DFT results

Task: estimate the r2SCAN result for AsCa$_{3}$O$_{6}$ [Cmc2$_{1}$].
Answer: largest magnetic moment from the spin density integrated over an atomic sphere 0.42 Bohr magnetons and E(best non-AM order) − E(best AM order) -16 meV per magnetic atom